Crystal & Symmetry & System & Theory & Remark & Result \\
\hline
ZnGa2TeO6 & C2/c & - & DFT-r2SCAN & - & electron effective mass 0.79 m_0 \\
Al10ZnO16 & R3m & absolute temperature 600 K & DFT-r2SCAN & - & a-axis κph within one 100 nm crystallite 7.8 W/m·K; κL ∥ b (within one 100 nm grain) 7.8 W/m·K; grain-interior phonon thermal conductivity parallel to c at 100 nm grain size 5.5 W/m·K \\
RhNd4Br5 & C2/m & - & r2SCAN+rVV10 & 4f levels left out & computed band gap Eg 0.00 eV \\
PbThAs2O8 & C2/m & - & DFT-r2SCAN & - & computed band gap Eg 4.61 eV \\
MnAs(10-11)/ZrS2(0001) Schottky contact & - & - & r2SCAN+rVV10 with HSE06 band edges & this method failed a lab check: a barrier's change between two metals on one substrate & Schottky barrier height for electrons 0.205 eV; Schottky barrier height for holes 1.47 eV \\
Ca3Cs2Cl8 & C2/m & - & r2SCAN+rVV10 & - & 5p orbital population per Cs atom (occupied states) 6.0; occupied Cs 5p band center relative to the valence band maximum -5.69 eV; 3p orbital population per Cl atom (occupied states) 5.8; occupied Cl 3p band center relative to the valence band maximum -0.88 eV \\
CuNaTe & P4/nmm & - & r2SCAN + SOC & - & σ/τ at zero doping and T = 600 K 9e-05 ×10¹⁸ per Ω m s; σ/τ at zero doping and T = 900 K 0.0059 ×10¹⁸ per Ω m s \\
CsK2RbAu2P2 & Pm & -2% biaxial strain in the (001) plane & DFT-r2SCAN & - & lowest zone-center optical phonon frequency (negative if imaginary) 44.19 cm^-1 \\
IrTa4 & I4/m & - & HISS & - & V/N 17.0 Å3/atom \\
CaGdO4B & Pnma & - & DFT-r2SCAN & - & energy above the convex hull 0.0 meV atom⁻¹; cohesive energy Ec 6.71 eV/atom; D_calc 4.88 g/cm3 \\
I41/amd ScPO4(110) on P42/mnm TiO2(100), fit 2 & - & - & r2SCAN+rVV10 & - & interface separation energy 1.58 J/m^2; shortest nearest-neighbor distance across the interface 2.02 angstrom; interface dipole 0.0645 eV \\
In12Ga4BiP15 & I-43m & - & DFT-r2SCAN & - & E_f -0.37 eV/atom \\
Sb4Te3 & R-3m & - & r2SCAN+D4 & only rough, in a semimetal & second-highest principal plasma energy divided by the highest 1 \\
Al5PdLa & P4/mmm & - & DFT-r2SCAN & - & lightness in the CIE L*a*b* color space 80; a* coordinate in CIELAB color space 0.00; b* coordinate in CIELAB colour space -4; chroma (C*ab) 4 \\
PdNi3Sr2As4 & P-4m2 & - & DFT-r2SCAN & - & mean Bader charge on strontium atoms 1.39 e; mean Bader charge on nickel atoms -0.06 e; mean Bader charge on palladium atoms -0.37 e; mean Bader charge on arsenic atoms -0.56 e \\
Sc2S2Te & Immm & (001) biaxial strain, ε = +3% & DFT-HSE06 & doubtful & directional harmonic mean hole mass ⟨1/mh*⟩⁻¹ 0.312 m_0 \\